DFT (r2SCAN) run on monoclinic O6P2Sr [No. 14] finished: isochoric heat capacity (50 K) = 30.6 J/(mol K), isochoric heat capacity (100 K) = 67.5 J/(mol K), isochoric heat capacity (200 K) = 114.3 J/(mol K), isochoric heat capacity (298 K) = 144.9 J/(mol K), isochoric heat capacity (600 K) = 191.7 J/(mol K), isochoric heat capacity (1000 K) = 210.6 J/(mol K)
r²SCAN+U run on triclinic O7Sc2V2 [No. 2] finished: vibrational entropy (50 K) = 9 J/(mol K), vibrational entropy (100 K) = 40 J/(mol K), vibrational entropy (200 K) = 120 J/(mol K), vibrational entropy (298 K) = 192 J/(mol K), vibrational entropy (600 K) = 355 J/(mol K), vibrational entropy (1000 K) = 488 J/(mol K)